DFT results

[r2SCAN] rhombohedral Zr₃InF₁₅ in R3̄c, at 300 kelvin: lattice thermal conductivity = 2.6 W/(m·K), monoisotopic lattice thermal conductivity = 2.6 W/(m·K), κ_lat (grain size 100 nm) = 2.4 W/(m·K), lattice thermal diffusivity αL = 0.95 mm²/s, CV/V = 2.77 MJ/(m³ K), heat-capacity-weighted mean anharmonic linewidth relative to frequency (%) = 3.6
[r2SCAN] orthorhombic HfCuKS₃ in Cmcm, at 300 kelvin: lattice thermal conductivity along the a axis = 4.5 W/(m·K), κph ∥ b = 0.79 W/(m·K), lattice thermal conductivity along [001] = 3.6 W/(m·K)
[r2SCAN] tetragonal Al₂CS in P4̄m2, at 300 kelvin: lattice thermal conductivity along the a axis = 110 W/(m·K), κph ∥ b = 110 W/(m·K), lattice thermal conductivity along [001] = 67 W/(m·K)
[r²SCAN+U] triclinic Ni₂CuTeO₆ in P1, at 300 kelvin: lattice thermal conductivity = 8.4 W/(m·K), monoisotopic lattice thermal conductivity = 8.4 W/(m·K), κ_lat (grain size 100 nm) = 5.0 W/(m·K), lattice thermal diffusivity αL = 2.8 mm²/s, CV/V = 3.00 MJ/(m³ K), heat-capacity-weighted mean anharmonic linewidth relative to frequency (%) = 1.7
[r2SCAN] orthorhombic BiBaO₂Cl in Cmcm, at 600 kelvin: lattice thermal conductivity along the a axis = 1.7 W/(m·K), κph ∥ b = 0.62 W/(m·K), lattice thermal conductivity along [001] = 3.1 W/(m·K)
[r²SCAN+rVV10] hexagonal barium oxychloride (Ba₄OCl₆) in P6₃mc, at 300 kelvin: lattice thermal conductivity along the a axis = 0.95 W/(m·K), κph ∥ b = 0.95 W/(m·K), lattice thermal conductivity along [001] = 0.94 W/(m·K)
[r2SCAN] hexagonal gallium selenite (Ga₂(SeO₃)₃) in P6₃/m, at 300 kelvin: lattice thermal conductivity along the a axis = 4.2 W/(m·K), κph ∥ b = 4.2 W/(m·K), lattice thermal conductivity along [001] = 7.5 W/(m·K)
[r²SCAN+rVV10] tetragonal In₂BaSe₄ in I422, at 300 kelvin: lattice thermal conductivity = 1.9 W/(m·K), monoisotopic lattice thermal conductivity = 1.9 W/(m·K), κ_lat (grain size 100 nm) = 1.4 W/(m·K), lattice thermal diffusivity αL = 1.5 mm²/s, CV/V = 1.29 MJ/(m³ K), heat-capacity-weighted mean anharmonic linewidth relative to frequency (%) = 2.1
[r²SCAN+rVV10] BaAgScSe3 in Cmcm, at 300 K: lattice thermal conductivity along the a axis = 1.9 W/(m·K), κph ∥ b = 1.1 W/(m·K), lattice thermal conductivity along [001] = 1.3 W/(m·K)
[r2SCAN] orthorhombic InZn₂PN₄ in Pmn2₁, at 300 kelvin: lattice thermal conductivity = 29 W/(m·K), monoisotopic lattice thermal conductivity = 29 W/(m·K), κ_lat (grain size 100 nm) = 8.3 W/(m·K), lattice thermal diffusivity αL = 12 mm²/s, CV/V = 2.49 MJ/(m³ K), heat-capacity-weighted mean anharmonic linewidth relative to frequency (%) = 0.91
[r²SCAN+rVV10] tetragonal AgTbTe₂ in P4̄2₁m, at 300 kelvin: lattice thermal conductivity along the a axis = 1.1 W/(m·K), κph ∥ b = 1.1 W/(m·K), lattice thermal conductivity along [001] = 1.2 W/(m·K)
[r²SCAN+rVV10] AsTeCl in P3m1, at 300 K: lattice thermal conductivity = 2.7 W/(m·K), monoisotopic lattice thermal conductivity = 2.7 W/(m·K), κ_lat (grain size 100 nm) = 2.1 W/(m·K), lattice thermal diffusivity αL = 1.8 mm²/s, CV/V = 1.50 MJ/(m³ K), heat-capacity-weighted mean anharmonic linewidth relative to frequency (%) = 4.3
[r²SCAN+rVV10] orthorhombic Sr₂BaS₃ in Immm, at 300 kelvin: lattice thermal conductivity = 6.0 W/(m·K), monoisotopic lattice thermal conductivity = 6.1 W/(m·K), κ_lat (grain size 100 nm) = 3.5 W/(m·K), lattice thermal diffusivity αL = 4.4 mm²/s, CV/V = 1.36 MJ/(m³ K), heat-capacity-weighted mean anharmonic linewidth relative to frequency (%) = 1.4
[r2SCAN] tetragonal RuMgSbO₆ in P4₂nm, at 300 kelvin: lattice thermal conductivity along the a axis = 20 W/(m·K), κph ∥ b = 20 W/(m·K), lattice thermal conductivity along [001] = 25 W/(m·K)
[r2SCAN] rhombohedral SrZnS₂O₈ in R3̄, at 300 kelvin: lattice thermal conductivity = 1.9 W/(m·K), monoisotopic lattice thermal conductivity = 1.9 W/(m·K), κ_lat (grain size 100 nm) = 1.7 W/(m·K), lattice thermal diffusivity αL = 0.81 mm²/s, CV/V = 2.35 MJ/(m³ K), heat-capacity-weighted mean anharmonic linewidth relative to frequency (%) = 3.9
[r2SCAN] tetragonal gadolinium vanadate (GdVO₄) in P4/nbm, at 600 kelvin: lattice thermal conductivity = 3.5 W/(m·K), monoisotopic lattice thermal conductivity = 3.6 W/(m·K), κ_lat (grain size 100 nm) = 3.0 W/(m·K), lattice thermal diffusivity αL = 1.1 mm²/s, CV/V = 3.14 MJ/(m³ K), heat-capacity-weighted mean anharmonic linewidth relative to frequency (%) = 4.7